Calculated properties

According to r2SCAN + SOC, Li2BaS2 (I4/mmm, tetragonal) has a SOC-corrected r2SCAN band gap of 2.37 eV.

According to r2SCAN + SOC, NaGaF4 (Pbcn, orthorhombic) has a SOC-corrected r2SCAN band gap of 6.37 eV.

According to r2SCAN + SOC, Li4RaBi2 (R-3m, rhombohedral) has a SOC-corrected r2SCAN band gap of 0.21 eV.

According to r2SCAN + SOC, Rb2CaCeSe4 (P2/m, monoclinic) has a SOC-corrected r2SCAN band gap of 0.80 eV.

At the r2SCAN + SOC level, SrMg2Hf2O7 (I4/mmm, tetragonal) shows a SOC-corrected r2SCAN band gap of 4.26 eV.

At the r2SCAN + SOC level, PbMg(SO4)2 (C2/m, monoclinic) shows a SOC-corrected r2SCAN band gap of 4.47 eV.

At the r2SCAN + SOC level, In7AlAs8 (F-43m, cubic) shows a SOC-corrected r2SCAN band gap of 0.33 eV.

According to r2SCAN + SOC, K4CaSi3O9 (Ama2, orthorhombic) has a SOC-corrected r2SCAN band gap of 4.93 eV.